DFT results

| crystal | symmetry | functional | result |
|---|---|---|---|
| ScHfNi | Pnma | r²SCAN+rVV10 | unit-cell volume 219.3 Å³; number of formula units Z 4 |
| Li2BaGeO4 | I-42m | rigid-ion Morse (force field) | unit-cell volume 208.4 Å³; number of formula units Z 2 |
| MnPd2In | Fm-3m | DFT (PBEsol) | unit-cell volume (Z = 4) 251.0 Å³; volume per atom 15.69 Å³ |
| CaSi4O9 | P-6c2 | r2SCAN meta-GGA | unit-cell volume 324.5 Å³; number of formula units Z 2 |
| CaMgInZn4 | I-4m2 | DFT (PBEsol) | unit-cell volume 263.2 Å³; number of formula units Z 2 |
| Ta4V | I4/m | PET-OMat-S (machine-learned potential) | unit-cell volume 173.8 Å³; number of formula units Z 2 |
| CaPd2GeAs | Fmm2 | PET-MAD-S 1.6 (machine-learned potential) | unit-cell volume 377.0 Å³; number of formula units Z 4 |
| K2Ni2Ge2O7 | P-31m | PBE+U | unit-cell volume (13 atoms) 162.0 Å³; volume per atom 12.46 Å³ |
| Mg3MnS4 | P-43m | r²SCAN+rVV10 | unit-cell volume 178.2 Å³; number of formula units Z 1; volume per atom 22.27 Å³ |
| fluorite-type NiSi2 | - | MACE-MPA-0 (machine-learned potential) | unit-cell volume 161.6 Å³; number of formula units Z 4 |
| Tl3InH4S4 | P1 | HSE06+D3(BJ) | unit-cell volume 264.0 Å³; number of atoms in the cell 12 |
| NiCO3 | R-3c | PBE0 | unit-cell volume (hexagonal axes, Z = 6) 270.6 Å³; volume per atom 9.020 Å³ |
| hcp K | P63/mmc | PET-OMAD-S (machine-learned potential) | unit-cell volume (2 atoms) 142.0 Å³ |
| SiGe | Pm | GFN1-xTB (tight binding) | unit-cell volume 185.0 Å³; number of formula units Z 4 |
| Zr4Ni4LiAg | P4/m | DFT (PBEsol) | unit-cell volume 161.9 Å³; number of atoms in the cell 10; volume per atom 16.19 Å³ |
| L10 FePt | P4/mmm | r2SCAN meta-GGA | unit-cell volume 27.81 Å³; number of formula units Z 1 |
| In2GaPSb2 | I-4m2 | DFT (PBE) | unit-cell volume 369.1 Å³; number of atoms in the cell 12 |
| CsRhSe2 | P-3m1 | r²SCAN+D3(BJ)-ATM | unit-cell volume (4 atoms) 101.8 Å³ |
| HfCu4Zn | F-43m | DFT (PBEsol) | unit-cell volume (24 atoms) 316.8 Å³; volume per atom 13.20 Å³ |
| Ti3WCN | C2 | DFT (PBE) | unit-cell volume 154.6 Å³; number of formula units Z 2 |
| Pb2ZrRuO6 | P4/mmm | DFT (PBEsol) | unit-cell volume 131.7 Å³; number of atoms in the cell 10 |
| TaW4MoC6 | P3m1 | r2SCAN meta-GGA | unit-cell volume 153.8 Å³; number of atoms in the cell 12; volume per atom 12.82 Å³ |
| La2GeSiO7 | Cm | DFT (PBEsol) | unit-cell volume 334.2 Å³; number of atoms in the cell 22 |
| 3C-SiC | F-43m | DFT (PBEsol) | unit-cell volume (Z = 4) 82.81 Å³; volume per atom 10.35 Å³ |
| Sc2AsS | R-3m | HSE06 hybrid DFT | unit-cell volume (hexagonal axes, Z = 3) 227.4 Å³ |
| scheelite LiLuF4 | - | HSE06 hybrid DFT | unit-cell volume 279.4 Å³; number of atoms in the cell 24; volume per atom 11.64 Å³ |
| chalcopyrite AgAlS2 | - | DFT (PBE) | unit-cell volume (Z = 4) 346.0 Å³ |
| Sr2BiH | P4/mmm | r2SCAN meta-GGA | unit-cell volume (4 atoms) 125.9 Å³ |
| LuSc3C2F4 | Cm | DFT (PBEsol) | unit-cell volume (20 atoms) 257.5 Å³ |
| Sn4SiC3 | R3m | r2SCAN meta-GGA | unit-cell volume (hexagonal axes, 24 atoms) 434.1 Å³ |
| ZrGe2O6 | Pbcn | r2SCAN meta-GGA | unit-cell volume (36 atoms) 358.9 Å³ |
| CaAl2O(BO3)2 | R-3c | r2SCAN meta-GGA | unit-cell volume (hexagonal axes) 939.6 Å³; number of formula units Z 6 |